Simulation summary

Hf$_4$NiPd$_7$Sn$_4$ [P$\bar{4}$3m]
functional: DFT (r2SCAN)
unit cell volume (Z = 1): 277.6 Å³

2H-LiTaS$_2$
functional: DFT (PBEsol)
unit cell volume (Z = 2): 122.2 Å³

ThNb$_6$Sn$_6$ [P6/mmm]
functional: DFT (r2SCAN)
unit cell volume: 280.2 Å³
number of formula units Z: 1

selenium tetrabromide (SeBr$_4$) [I$\bar{4}$2m]
functional: r2SCAN+D4
unit cell volume: 352.4 Å³
number of formula units Z: 2

ThRhP [F-43m]
functional: DFT (r2SCAN)
unit cell volume (12 atoms): 262.4 Å³
volume per atom: 21.86 Å³

Zr$_2$InN [R3m]
functional: PET-OMAD-S (machine-learned potential)
unit cell volume (hexagonal axes, Z = 3): 204.7 Å³

FeB-type YNi
functional: DFT (PBE)
unit cell volume: 159.6 Å³
number of atoms in the cell: 8

Mo$_2$IrSi$_3$ [P4/mmm]
functional: DFT (PBEsol)
unit cell volume (6 atoms): 80.53 Å³

TiCrO$_4$ [Pmn2$_1$]
functional: DFT (PBEsol)
unit cell volume (Z = 2): 128.3 Å³

TaTiW3 [I4mm]
functional: DFT (PBEsol)
unit cell volume (Z = 2): 159.5 Å³
volume per atom: 15.95 Å³

beta-tin Ge [I41/amd]
functional: DFT (PBEsol)
unit cell volume: 73.45 Å³
number of atoms in the cell: 4
volume per atom: 18.36 Å³

CsFe2OCl5 [C2/m]
functional: r2SCAN+U+rVV10
unit cell volume: 1074 Å³
number of atoms in the cell: 36